Computed values

Ga3AlP4 (space group I-42m) | r²SCAN+rVV10 | net moment: 0.00 μB/formula unit
Ca3TeO6 (space group P21/c) | hybrid DFT (HSE06) | net moment: 0.00 μB/formula unit
NiUCl6 (space group C2/m) | r²SCAN+U+rVV10 | net moment: 0.00 μB/formula unit
PtGa3Te (space group R-3m) | r²SCAN+D4 | net moment: 0.00 μB/formula unit